At the r2SCAN meta-GGA level, CaMg3Rh (P21/m) shows a colour CIELAB (L*) of 84, a colour CIELAB (a*) of 3, a colour CIELAB (b*) of 3 and a colour CIELAB (C*) of 4.